Simulation summary

- MoNi2Si2 [P21/m]: r²SCAN cell volume per atom 12.5 Å³ per atom